Calculated properties

hexagonal Al3C5Zr3 (P63/mmc, hexagonal) by r²SCAN+SOC → cell volume (22 atoms) 268.3 Å³, volume per atom 12.20 Å³
α-hafnium nitride bromide by r²SCAN → cell volume (6 atoms) 131.8 Å³, volume per atom 21.96 Å³
Al4Cr3Sn6 (Ama2) by PBE → cell volume (Z = 4) 1031 Å³
trigonal RuV2 (P-3m1, trigonal) by r²SCAN → cell volume 40.17 Å³, number of atoms in the cell 3, volume per atom 13.39 Å³
La2AuO2 (I4/mmm) by PBEsol → cell volume 204.8 Å³, number of formula units Z 2, volume per atom 20.48 Å³
CNb2Sb MAX phase (P63/mmc, hexagonal) by MACE-MPA-0 (machine-learned potential) → cell volume (8 atoms) 128.8 Å³, volume per atom 16.11 Å³
rhombohedral AsOSc2 (R-3m, rhombohedral) by LDA → cell volume (hexagonal axes, 12 atoms) 174.6 Å³
tetragonal IrMo8 (I4/mmm, tetragonal) by PET-OMat-S (machine-learned potential) → cell volume 282.6 Å³, number of formula units Z 2
Ti4Ta2WMo2 (P-1) by r²SCAN → cell volume 149.2 Å³, number of atoms in the cell 9
hexagonal C5Nb3Ta2 (P-6m2, hexagonal) by PBE → cell volume 116.6 Å³, number of formula units Z 1
cubic CaGa2 (Fd-3m, cubic) by SCAN → cell volume (24 atoms) 488.3 Å³, volume per atom 20.35 Å³
1T-ZrSe2 (P-3m1) by r²SCAN → cell volume (Z = 1) 80.49 Å³, volume per atom 26.83 Å³
orthorhombic LuNiO3 (lutetium nickelate) (Imma, orthorhombic) by r²SCAN+U → cell volume (20 atoms) 207.6 Å³
monoclinic Cl5F3Pd2 (Cm, monoclinic) by PBEsol → cell volume (Z = 2) 373.7 Å³
orthorhombic AsLaNNi2 (Cmcm, orthorhombic) by SOGGA11 (remark: doubtful: the cell isn't fully relaxed) → cell volume (Z = 4) 299.4 Å³, volume per atom 14.97 Å³
HfGeO4 (I41/a) by r²SCAN → cell volume (Z = 4) 247.9 Å³, volume per atom 10.33 Å³